NbVSi4 in P2 | DFT (r2SCAN) | conventional cell volume: 244.8 Å³ | number of atoms in the cell: 18 | volume per atom: 13.60 Å³
alpha-BeSO4 | DFT (PBE) | unit-cell volume: 148.1 Å³ | number of atoms in the cell: 12
TlAlF4 in I4/mcm, #140 | PET-OMat-S (machine-learned potential) | conventional cell volume: 349.8 Å³ | number of formula units Z: 4
fcc Ag | revTPSS | unit-cell volume: 66.65 Å³ | number of atoms in the cell: 4 | volume per atom: 16.66 Å³
L12 Ni3Al | DFT (PBEsol) | unit-cell volume: 43.57 Å³ | number of formula units Z: 1
NaAgMn2Br6 in R3, #146 | r2SCAN+U+rVV10 | cell volume V (hexagonal axes, Z = 3): 787.5 Å³
Y3Si2F in P-4m2, #115 | DFT (PBE) | cell volume V: 141.4 Å³ | number of atoms in the cell: 6
CIAs in Pmmn, #59 | PET-OMat-S+D3(BJ) (machine-learned potential) | unit-cell volume: 190.4 Å³ | number of atoms in the cell: 6
Ca2NiGa3Al4 in P-4m2, #115 | DFT (r2SCAN) | cell volume: 188.9 Å³ | number of formula units Z: 1
LaCuAs in P-6m2 | DFT (PBEsol) | unit-cell volume: 62.48 Å³ | number of atoms in the cell: 3
MgInCu in P4/nmm | PET-MAD-S 1.6 (machine-learned potential) | unit-cell volume (6 atoms): 112.0 Å³
RbIBr2 in P2_1/m, #11 | r2SCAN+rVV10 | unit cell volume: 1811 Å³ | number of formula units Z: 12 | volume per atom: 37.73 Å³
B1 CdS | PET-OMat-S (machine-learned potential) | unit-cell volume (Z = 4): 166.8 Å³
CaBi2Pb in P4/mmm | WC | unit cell volume: 118.5 Å³ | number of atoms in the cell: 4
MgGeO3 in R32, #155 | hybrid DFT (HSE06) | volume of the unit cell (hexagonal axes, 30 atoms): 286.9 Å³
YScO3 in Ibca | DFT (r2SCAN) | volume of the conventional unit cell (Z = 16): 1071 Å³